1. WNb3S7Te (Pm): rev-vdW-DF2 average volume per atom 20 Å3/atom
2. orthorhombic Ca2AgZn (Amm2, orthorhombic): r²SCAN second-order elastic constant C11 60.4 GPa, second-order elastic constant C12 31.5 GPa, second-order elastic constant C13 28.9 GPa, second-order elastic constant C22 42.8 GPa, second-order elastic constant C23 27.3 GPa, second-order elastic constant C33 54.5 GPa